Computed values

According to r²SCAN+U, rhombohedral BaCo2(PO4)2 (R-3, #148) (at 300 K) has a lattice thermal conductivity of 3.8 W/(m K), an isotopically pure lattice thermal conductivity of 3.8 W/(m K), a lattice thermal conductivity in 100 nm grains of 2.9 W/(m K), a lattice thermal diffusivity of 1.6 mm²/s, an isochoric heat capacity of 2.34 MJ/(m³ K) and a heat capacity weighted anharmonic linewidth percent of frequency of 2.1.
At the r2SCAN level, orthorhombic Mg3CdO4 (Pmmm, #47) (at 600 K) shows a lattice thermal conductivity of 4.1 W/(m K), an isotopically pure lattice thermal conductivity of 4.1 W/(m K), a lattice thermal conductivity in 100 nm grains of 3.2 W/(m K), a lattice thermal diffusivity of 1.1 mm²/s, an isochoric heat capacity of 3.75 MJ/(m³ K) and a heat capacity weighted anharmonic linewidth percent of frequency of 7.3.
According to r²SCAN+rVV10, trigonal W3MoSe4S4 (P3m1, #156) (at 600 K) has a lattice thermal conductivity of 31 W/(m K), an isotopically pure lattice thermal conductivity of 33 W/(m K), a lattice thermal conductivity in 100 nm grains of 15 W/(m K), a lattice thermal diffusivity of 15 mm²/s, an isochoric heat capacity of 2.07 MJ/(m³ K) and a heat capacity weighted anharmonic linewidth percent of frequency of 0.46.
At the r²SCAN+rVV10 level, monoclinic AlIrBr6 (C2, #5) (at 600 K) shows a lattice thermal conductivity (a) of 3.1 W/(m K), a lattice thermal conductivity (b) of 2.9 W/(m K) and a lattice thermal conductivity (c) of 0.75 W/(m K).
According to r²SCAN+rVV10, GeS (P63mc) (at 600 K) has a lattice thermal conductivity of 2.2 W/(m K), an isotopically pure lattice thermal conductivity of 2.3 W/(m K), a lattice thermal conductivity in 100 nm grains of 1.9 W/(m K), a lattice thermal diffusivity of 1.3 mm²/s, an isochoric heat capacity of 1.73 MJ/(m³ K) and a heat capacity weighted anharmonic linewidth percent of frequency of 6.3.
According to r2SCAN, Ca2SiO4 (P21/c) (at 300 K) has a lattice thermal conductivity of 3.9 W/(m K), an isotopically pure lattice thermal conductivity of 3.9 W/(m K), a lattice thermal conductivity in 100 nm grains of 3.0 W/(m K), a lattice thermal diffusivity of 1.7 mm²/s, an isochoric heat capacity of 2.23 MJ/(m³ K) and a heat capacity weighted anharmonic linewidth percent of frequency of 2.0.
According to r2SCAN, tetragonal Ta2RuPtSn2 (I-42d, #122) (at 600 K) has a lattice thermal conductivity (a) of 6.1 W/(m K), a lattice thermal conductivity (b) of 6.1 W/(m K) and a lattice thermal conductivity (c) of 5.7 W/(m K).
At the r2SCAN level, π-GdBO3 (C2/c, #15) (at 300 K) shows a lattice thermal conductivity of 7.2 W/(m K), an isotopically pure lattice thermal conductivity of 7.2 W/(m K), a lattice thermal conductivity in 100 nm grains of 3.8 W/(m K), a lattice thermal diffusivity of 3.1 mm²/s, an isochoric heat capacity of 2.34 MJ/(m³ K) and a heat capacity weighted anharmonic linewidth percent of frequency of 1.7.